Computed values

At the PBEsol with spin–orbit coupling level, cubic SrAuAl [P2₁3] shows a phonon-limited resistivity at 300 K of 49.0 μΩ cm. According to r²SCAN+rVV10, triclinic PbUF₇ [P1̄] has an electrons per atom (filled shells, U 5f) of 2.4, a band centre from the valence band top (filled shells, U 5f) of -2.49 eV, an electrons per atom (filled shells, F 2p) of 5.4 and a band centre from the valence band top (filled shells, F 2p) of -4.18 eV.